Computed values

SrCaO₂H₂Cl₂ (P3m1) / r2SCAN shifted to the HSE06 gap / direct absorption edge (α = 1 μm⁻¹) 6.71 eV / theoretical absorption onset energy minus bandgap 0.02 eV / direct absorption edge (α = 10 μm⁻¹) 7.61 eV / optical absorption coefficient for vertical transitions at a wavelength of 589 nm 0.00 per μm / ideal solar cell efficiency for a 0.5 μm thick absorber with direct absorption only 0.0 %
LaKSiSe₄ (P2₁) / r2SCAN+rVV10 shifted to the HSE06 gap / direct absorption edge (α = 1 μm⁻¹) 3.33 eV / theoretical absorption onset energy minus bandgap 0.34 eV / direct absorption edge (α = 10 μm⁻¹) 3.77 eV / optical absorption coefficient for vertical transitions at a wavelength of 589 nm 0.00 per μm / ideal solar cell efficiency for a 0.5 μm thick absorber with direct absorption only 2.2 %
HfNaKS₃ (C2/m) / r2SCAN shifted to the HSE06 gap / direct absorption edge (α = 1 μm⁻¹) 3.52 eV / theoretical absorption onset energy minus bandgap 0.34 eV / direct absorption edge (α = 10 μm⁻¹) 3.65 eV / optical absorption coefficient for vertical transitions at a wavelength of 589 nm 0.00 per μm / ideal solar cell efficiency for a 0.5 μm thick absorber with direct absorption only 1.1 %
Mo₂CeCsO₈ (P3̄m1) / r2SCAN+U shifted to the HSE06 gap / direct absorption edge (α = 1 μm⁻¹) 6.25 eV / theoretical absorption onset energy minus bandgap 3.27 eV / direct absorption edge (α = 10 μm⁻¹) 6.38 eV / optical absorption coefficient for vertical transitions at a wavelength of 589 nm 0.00 per μm / ideal solar cell efficiency for a 0.5 μm thick absorber with direct absorption only 0.5 %
SnZrKF₇ (Pmna) / r2SCAN shifted to the HSE06 gap / direct absorption edge (α = 1 μm⁻¹) 5.45 eV / theoretical absorption onset energy minus bandgap 0.22 eV / direct absorption edge (α = 10 μm⁻¹) 5.93 eV / optical absorption coefficient for vertical transitions at a wavelength of 589 nm 0.00 per μm / ideal solar cell efficiency for a 0.5 μm thick absorber with direct absorption only 0.0 %
(NH₄)₂MnCl₄·2H₂O (I4̄2m) / r2SCAN+U+rVV10 shifted to the HSE06 gap / direct absorption edge (α = 1 μm⁻¹) 6.09 eV / theoretical absorption onset energy minus bandgap 0.87 eV / direct absorption edge (α = 10 μm⁻¹) 6.84 eV / optical absorption coefficient for vertical transitions at a wavelength of 589 nm 0.00 per μm / ideal solar cell efficiency for a 0.5 μm thick absorber with direct absorption only 0.0 %
BaSiH₆ (R3̄m) / r2SCAN shifted to the HSE06 gap / direct absorption edge (α = 1 μm⁻¹) 4.12 eV / theoretical absorption onset energy minus bandgap 1.10 eV / direct absorption edge (α = 10 μm⁻¹) 4.64 eV / optical absorption coefficient for vertical transitions at a wavelength of 589 nm 0.00 per μm / ideal solar cell efficiency for a 0.5 μm thick absorber with direct absorption only 0.0 %
LaCo2PaO6 (R-3) / r2SCAN+U shifted to the HSE06 gap / direct absorption edge (α = 1 μm⁻¹) 4.36 eV / theoretical absorption onset energy minus bandgap 0.31 eV / direct absorption edge (α = 10 μm⁻¹) 4.93 eV / optical absorption coefficient for vertical transitions at a wavelength of 589 nm 0.00 per μm / ideal solar cell efficiency for a 0.5 μm thick absorber with direct absorption only 0.0 %
CH₆ClNO (Pbcm) / r2SCAN+rVV10 shifted to the HSE06 gap / direct absorption edge (α = 1 μm⁻¹) 6.98 eV / theoretical absorption onset energy minus bandgap 0.07 eV / direct absorption edge (α = 10 μm⁻¹) 7.56 eV / optical absorption coefficient for vertical transitions at a wavelength of 589 nm 0.00 per μm / ideal solar cell efficiency for a 0.5 μm thick absorber with direct absorption only 0.0 %
H3SI (R3m) / r2SCAN shifted to the HSE06 gap with spin–orbit coupling / direct absorption edge (α = 1 μm⁻¹) 4.63 eV / theoretical absorption onset energy minus bandgap 0.18 eV / direct absorption edge (α = 10 μm⁻¹) 4.75 eV / optical absorption coefficient for vertical transitions at a wavelength of 589 nm 0.00 per μm / ideal solar cell efficiency for a 0.5 μm thick absorber with direct absorption only 0.0 %
C16H8Br2F4N2 (P-1) / r2SCAN+rVV10 shifted to the HSE06 gap / direct absorption edge (α = 1 μm⁻¹) 4.18 eV / theoretical absorption onset energy minus bandgap 0.09 eV / direct absorption edge (α = 10 μm⁻¹) 4.19 eV / optical absorption coefficient for vertical transitions at a wavelength of 589 nm 0.00 per μm / ideal solar cell efficiency for a 0.5 μm thick absorber with direct absorption only 0.0 %
HgCaNa₂F₆ (R3) / r2SCAN shifted to the HSE06 gap / direct absorption edge (α = 1 μm⁻¹) 5.48 eV / theoretical absorption onset energy minus bandgap 0.36 eV / direct absorption edge (α = 10 μm⁻¹) 6.29 eV / optical absorption coefficient for vertical transitions at a wavelength of 589 nm 0.00 per μm / ideal solar cell efficiency for a 0.5 μm thick absorber with direct absorption only 0.0 %
PbCaLi₂Br₆ (R3) / r2SCAN shifted to the HSE06 gap with spin–orbit coupling / direct absorption edge (α = 1 μm⁻¹) 3.88 eV / theoretical absorption onset energy minus bandgap 0.06 eV / direct absorption edge (α = 10 μm⁻¹) 3.92 eV / optical absorption coefficient for vertical transitions at a wavelength of 589 nm 0.00 per μm / ideal solar cell efficiency for a 0.5 μm thick absorber with direct absorption only 0.1 %
TiPbAg₂F₈ (P2/m) / r2SCAN shifted to the HSE06 gap / direct absorption edge (α = 1 μm⁻¹) 3.66 eV / theoretical absorption onset energy minus bandgap 0.14 eV / direct absorption edge (α = 10 μm⁻¹) 3.88 eV / optical absorption coefficient for vertical transitions at a wavelength of 589 nm 0.00 per μm / ideal solar cell efficiency for a 0.5 μm thick absorber with direct absorption only 0.6 %
IrHCl₄ (C2/c) / r2SCAN+rVV10 shifted to the HSE06 gap / direct absorption edge (α = 1 μm⁻¹) 3.61 eV / theoretical absorption onset energy minus bandgap 0.13 eV / direct absorption edge (α = 10 μm⁻¹) 3.84 eV / optical absorption coefficient for vertical transitions at a wavelength of 589 nm 0.00 per μm / ideal solar cell efficiency for a 0.5 μm thick absorber with direct absorption only 0.8 %
HgNa₂GeBr₆ (R3) / r2SCAN+rVV10 shifted to the HSE06 gap / direct absorption edge (α = 1 μm⁻¹) 3.07 eV / theoretical absorption onset energy minus bandgap 0.09 eV / direct absorption edge (α = 10 μm⁻¹) 3.22 eV / optical absorption coefficient for vertical transitions at a wavelength of 589 nm 0.00 per μm / ideal solar cell efficiency for a 0.5 μm thick absorber with direct absorption only 2.3 %
BaTlPS₄ (P2₁/m) / r2SCAN+rVV10 shifted to the HSE06 gap / direct absorption edge (α = 1 μm⁻¹) 3.58 eV / theoretical absorption onset energy minus bandgap 0.58 eV / direct absorption edge (α = 10 μm⁻¹) 4.04 eV / optical absorption coefficient for vertical transitions at a wavelength of 589 nm 0.00 per μm / ideal solar cell efficiency for a 0.5 μm thick absorber with direct absorption only 1.3 %
IOF₃ (P2₁2₁2₁) / r2SCAN+rVV10 shifted to the HSE06 gap / direct absorption edge (α = 1 μm⁻¹) 4.93 eV / theoretical absorption onset energy minus bandgap 0.07 eV / direct absorption edge (α = 10 μm⁻¹) 5.22 eV / optical absorption coefficient for vertical transitions at a wavelength of 589 nm 0.00 per μm / ideal solar cell efficiency for a 0.5 μm thick absorber with direct absorption only 0.0 %
C₃H₇MnNO₆ (Pna2₁) / r2SCAN+U+rVV10 shifted to the HSE06 gap / direct absorption edge (α = 1 μm⁻¹) 5.00 eV / theoretical absorption onset energy minus bandgap 0.08 eV / direct absorption edge (α = 10 μm⁻¹) 6.63 eV / optical absorption coefficient for vertical transitions at a wavelength of 589 nm 0.00 per μm / ideal solar cell efficiency for a 0.5 μm thick absorber with direct absorption only 0.0 %
YbRb₃F₆ (P2₁/c) / r2SCAN shifted to the HSE06 gap / direct absorption edge (α = 1 μm⁻¹) 8.98 eV / theoretical absorption onset energy minus bandgap 2.19 eV / direct absorption edge (α = 10 μm⁻¹) 10.26 eV / optical absorption coefficient for vertical transitions at a wavelength of 589 nm 0.00 per μm / ideal solar cell efficiency for a 0.5 μm thick absorber with direct absorption only 0.0 %
Bi₂DyLi₃S₆ (C2/m) / r2SCAN shifted to the HSE06 gap (remark: 4f levels left out) / direct absorption edge (α = 1 μm⁻¹) 3.15 eV / theoretical absorption onset energy minus bandgap 0.54 eV / direct absorption edge (α = 10 μm⁻¹) 3.32 eV / optical absorption coefficient for vertical transitions at a wavelength of 589 nm 0.00 per μm / ideal solar cell efficiency for a 0.5 μm thick absorber with direct absorption only 2.9 %
NiGaRhO4 (P4122) / r2SCAN+U shifted to the HSE06 gap / direct absorption edge (α = 1 μm⁻¹) 3.51 eV / theoretical absorption onset energy minus bandgap 0.47 eV / direct absorption edge (α = 10 μm⁻¹) 3.98 eV / optical absorption coefficient for vertical transitions at a wavelength of 589 nm 0.00 per μm / ideal solar cell efficiency for a 0.5 μm thick absorber with direct absorption only 1.5 %
Ba3P6O6N8 (P-3) / r2SCAN shifted to the HSE06 gap / direct absorption edge (α = 1 μm⁻¹) 6.37 eV / theoretical absorption onset energy minus bandgap 0.34 eV / direct absorption edge (α = 10 μm⁻¹) 7.11 eV / optical absorption coefficient for vertical transitions at a wavelength of 589 nm 0.00 per μm / ideal solar cell efficiency for a 0.5 μm thick absorber with direct absorption only 0.0 %
SrFeIO6 (P312) / r2SCAN shifted to the HSE06 gap / direct absorption edge (α = 1 μm⁻¹) 3.52 eV / theoretical absorption onset energy minus bandgap 0.10 eV / direct absorption edge (α = 10 μm⁻¹) 4.96 eV / optical absorption coefficient for vertical transitions at a wavelength of 589 nm 0.00 per μm / ideal solar cell efficiency for a 0.5 μm thick absorber with direct absorption only 0.9 %
CoPbRbCl₅ (C2/c) / r2SCAN+U+rVV10 shifted to the HSE06 gap / direct absorption edge (α = 1 μm⁻¹) 4.08 eV / theoretical absorption onset energy minus bandgap 0.08 eV / direct absorption edge (α = 10 μm⁻¹) 5.43 eV / optical absorption coefficient for vertical transitions at a wavelength of 589 nm 0.00 per μm / ideal solar cell efficiency for a 0.5 μm thick absorber with direct absorption only 0.0 %
Ta₂Ba₄O₉ (P3̄c1) / r2SCAN shifted to the HSE06 gap / direct absorption edge (α = 1 μm⁻¹) 5.43 eV / theoretical absorption onset energy minus bandgap 0.22 eV / direct absorption edge (α = 10 μm⁻¹) 6.07 eV / optical absorption coefficient for vertical transitions at a wavelength of 589 nm 0.00 per μm / ideal solar cell efficiency for a 0.5 μm thick absorber with direct absorption only 0.0 %
Cs6Au2HCl3 (C2/m) / r2SCAN+rVV10 shifted to the HSE06 gap / direct absorption edge (α = 1 μm⁻¹) 3.61 eV / theoretical absorption onset energy minus bandgap 0.25 eV / direct absorption edge (α = 10 μm⁻¹) 4.41 eV / optical absorption coefficient for vertical transitions at a wavelength of 589 nm 0.00 per μm / ideal solar cell efficiency for a 0.5 μm thick absorber with direct absorption only 0.8 %
Li2AgSbBr6 (R3) / r2SCAN+rVV10 shifted to the HSE06 gap / direct absorption edge (α = 1 μm⁻¹) 3.52 eV / theoretical absorption onset energy minus bandgap 0.32 eV / direct absorption edge (α = 10 μm⁻¹) 3.54 eV / optical absorption coefficient for vertical transitions at a wavelength of 589 nm 0.00 per μm / ideal solar cell efficiency for a 0.5 μm thick absorber with direct absorption only 1.1 %
S₂BrCl (P1) / r2SCAN+rVV10 shifted to the HSE06 gap / direct absorption edge (α = 1 μm⁻¹) 2.98 eV / theoretical absorption onset energy minus bandgap 0.01 eV / direct absorption edge (α = 10 μm⁻¹) 3.34 eV / optical absorption coefficient for vertical transitions at a wavelength of 589 nm 0.00 per μm / ideal solar cell efficiency for a 0.5 μm thick absorber with direct absorption only 4.8 %
C₁₆H₁₅BrN₂S₂ (P1̄) / r2SCAN+rVV10 shifted to the HSE06 gap / direct absorption edge (α = 1 μm⁻¹) 3.63 eV / theoretical absorption onset energy minus bandgap 0.04 eV / direct absorption edge (α = 10 μm⁻¹) 3.66 eV / optical absorption coefficient for vertical transitions at a wavelength of 589 nm 0.00 per μm / ideal solar cell efficiency for a 0.5 μm thick absorber with direct absorption only 0.8 %
C2H7ClN4S (P21/c) / r2SCAN+rVV10 shifted to the HSE06 gap / direct absorption edge (α = 1 μm⁻¹) 4.05 eV / theoretical absorption onset energy minus bandgap 0.09 eV / direct absorption edge (α = 10 μm⁻¹) 4.16 eV / optical absorption coefficient for vertical transitions at a wavelength of 589 nm 0.00 per μm / ideal solar cell efficiency for a 0.5 μm thick absorber with direct absorption only 0.0 %
KLiN₂H₄ (Pnma) / r2SCAN+rVV10 shifted to the HSE06 gap / direct absorption edge (α = 1 μm⁻¹) 4.51 eV / theoretical absorption onset energy minus bandgap 0.37 eV / direct absorption edge (α = 10 μm⁻¹) 6.36 eV / optical absorption coefficient for vertical transitions at a wavelength of 589 nm 0.00 per μm / ideal solar cell efficiency for a 0.5 μm thick absorber with direct absorption only 0.0 %